DFT results

cubic NbFeIrAl (1 1 0) surface (No. 216), 6.4 Å thick by PBEsol+DMFT → electronic heat capacity coefficient γ 14.680 mJ/(mol K²)
tetragonal CoAgSn4 (No. 123), fixed CoCuSn4 cell by PBEsol+DMFT → electronic heat capacity coefficient γ 6.792 mJ/(mol K²)
cubic ZrPdPtTl (No. 216) by PBEsol+DMFT → electronic heat capacity coefficient γ 5.716 mJ/(mol K²)
L10 CoPt (P4/mmm) by PBEsol+DMFT → electronic heat capacity coefficient γ 36.22 mJ/(mol K²)